Computed values

formula & symmetry & case & functional & remark & result \\
\hline
AgLa$_5$Se$_8$ & I-4, No. 82 & hole transport & r²SCAN + SOC & - & Seebeck coefficient α for a doping density of 1e+18/cm³ at 900 K 716 μV/K; Seebeck coefficient α for a doping density of 1e+19/cm³ at 900 K 518 μV/K; Seebeck coefficient α for a doping density of 1e+20/cm³ at 900 K 319 μV/K; Seebeck coefficient α for a doping density of 1e+21/cm³ at 900 K 122 μV/K \\
SnCuLaSe$_3$ & P2$_1$/m, No. 11 & hole transport & r²SCAN + SOC & The undoped crystal's own electrons and holes change the coefficient by 10 μV/K or more up to 10¹⁸ per cm³ at 900 K, and the second set's often at heavier doping and lower temperature too. Those values hang on the gap, and on giving electrons and holes the same relaxation time. r2SCAN usually makes a gap too narrow & Seebeck coefficient α for a doping density of 1e+18/cm³ at 900 K 672 μV/K; Seebeck coefficient α for a doping density of 1e+19/cm³ at 900 K 517 μV/K; Seebeck coefficient α for a doping density of 1e+20/cm³ at 900 K 322 μV/K; Seebeck coefficient α for a doping density of 1e+21/cm³ at 900 K 147 μV/K \\
ZnCaO$_2$ & P3$_1$21, No. 152 & hole transport & HSE06 + SOC & The holes are so heavy that they may hop rather than move in bands, which the calculation assumes & Seebeck coefficient α for a doping density of 1e+18/cm³ at 900 K 891 μV/K; Seebeck coefficient α for a doping density of 1e+19/cm³ at 900 K 693 μV/K; Seebeck coefficient α for a doping density of 1e+20/cm³ at 900 K 495 μV/K; Seebeck coefficient α for a doping density of 1e+21/cm³ at 900 K 296 μV/K \\
AgP$_3$S$_6$ & P2/c, No. 13 & hole transport & HSE06 + SOC & - & Seebeck coefficient α for a doping density of 1e+18/cm³ at 900 K 766 μV/K; Seebeck coefficient α for a doping density of 1e+19/cm³ at 900 K 567 μV/K; Seebeck coefficient α for a doping density of 1e+20/cm³ at 900 K 369 μV/K; Seebeck coefficient α for a doping density of 1e+21/cm³ at 900 K 174 μV/K \\
Pb$_3$Li$_{14}$Rb$_2$O$_{14}$ & Immm, No. 71 & hole transport & r²SCAN + SOC & - & Seebeck coefficient α for a doping density of 1e+18/cm³ at 900 K 863 μV/K; Seebeck coefficient α for a doping density of 1e+19/cm³ at 900 K 664 μV/K; Seebeck coefficient α for a doping density of 1e+20/cm³ at 900 K 466 μV/K; Seebeck coefficient α for a doping density of 1e+21/cm³ at 900 K 271 μV/K \\
Ag$_4$CaF$_6$ & P1, No. 1 & n-type carriers & HSE06 + SOC & - & Seebeck coefficient α for a doping density of 1e+18/cm³ at 900 K -564 μV/K; Seebeck coefficient α for a doping density of 1e+19/cm³ at 900 K -367 μV/K; Seebeck coefficient α for a doping density of 1e+20/cm³ at 900 K -180 μV/K \\
PbCs$_4$Cl$_6$ & R-3c, No. 167 & hole transport & r²SCAN + SOC & The holes are so heavy that they may hop rather than move in bands, which the calculation assumes & Seebeck coefficient α for a doping density of 1e+18/cm³ at 900 K 760 μV/K; Seebeck coefficient α for a doping density of 1e+19/cm³ at 900 K 562 μV/K; Seebeck coefficient α for a doping density of 1e+20/cm³ at 900 K 362 μV/K; Seebeck coefficient α for a doping density of 1e+21/cm³ at 900 K 150 μV/K \\
Zn$_3$Cs$_2$S$_4$ & Ibam, No. 72 & hole transport & HSE06 + SOC & - & Seebeck coefficient α for a doping density of 1e+18/cm³ at 900 K 778 μV/K; Seebeck coefficient α for a doping density of 1e+19/cm³ at 900 K 579 μV/K; Seebeck coefficient α for a doping density of 1e+20/cm³ at 900 K 382 μV/K; Seebeck coefficient α for a doping density of 1e+21/cm³ at 900 K 194 μV/K \\